Crystal	Space group	Case	Functional	E_vac − E_CBM [eV]
Al4InP2As3 (100)	Imm2, orthorhombic	4.0 Å thick	optB86b-vdW	3.6
cubic barium fluoride (331)	Fm-3m, cubic	terminated by F over Ba, from the bulk band edges	DFT (r2SCAN)	-0.1